Calculated properties

r2SCAN gives BaSc2F8 in C2/m a quadrupole coupling size (Sc) of 6.81 MHz and a highest NQR line (Sc) of 1.42 MHz.
r2SCAN+rVV10 gives C15H13BrN2O in P21 a quadrupole coupling size (Br) of 541 MHz and a highest NQR line (Br) of 271 MHz.
r2SCAN gives K3NaO6Os in R-3c a quadrupole coupling size (Na) of 3.98 MHz, a highest NQR line (Na) of 1.99 MHz, a field gradient Vzz (O) of 2.49 ×10²¹ V/m², a field gradient's asymmetry (O) of 0.21, a quadrupole coupling size (O) of 1.54 MHz and a highest NQR line (O) of 0.458 MHz.
r2SCAN+rVV10 predicts that BaInPdSr in R3m has a quadrupole coupling size (Sr) of 14.9 MHz, a highest NQR line (Sr) of 2.49 MHz, a field gradient Vzz (Pd) of 8.34 ×10²¹ V/m², a field gradient's asymmetry (Pd) of 0.00, a quadrupole coupling size (Pd) of 133 MHz and a highest NQR line (Pd) of 39.9 MHz.
r2SCAN gives NiTi2Zn in Pmma a quadrupole coupling size (Ni) of 5.36 MHz, a highest NQR line (Ni) of 2.69 MHz, a field gradient Vzz (Zn) of -1.14 ×10²¹ V/m², a field gradient's asymmetry (Zn) of 0.26, a quadrupole coupling size (Zn) of 3.35 MHz and a highest NQR line (Zn) of 0.992 MHz.
r2SCAN predicts that Na3PdIn3O8 in R-3m has a quadrupole coupling size (In) of 163 MHz and a highest NQR line (In) of 27.0 MHz.
r2SCAN gives CaGa3Ge in Cm a quadrupole coupling size (Ge) of 33.9 MHz and a highest NQR line (Ge) of 5.56 MHz.
r2SCAN+rVV10 predicts that Bi2Cs2PaTe6 in C2/m has a quadrupole coupling size (Bi) of 65.0 MHz and a highest NQR line (Bi) of 10.7 MHz.
r2SCAN gives Ir6MoTa in P-6m2 a quadrupole coupling size (Mo) of 1.28 MHz and a highest NQR line (Mo) of 0.384 MHz.
r2SCAN gives Ge2Ni4Sc3Si2 in Immm a quadrupole coupling size (Ge) of 45.1 MHz, a highest NQR line (Ge) of 7.50 MHz, a field gradient Vzz (Si) of 2.27 ×10²¹ V/m² and a field gradient's asymmetry (Si) of 0.92.
r2SCAN predicts that AlGe4La2Zn3 in P-4m2 has a quadrupole coupling size (Al) of 7.29 MHz and a highest NQR line (Al) of 2.19 MHz.
r2SCAN+rVV10 predicts that C11H12N2OS in P-1 has a quadrupole coupling size (S) of 29.8 MHz and a highest NQR line (S) of 16.4 MHz.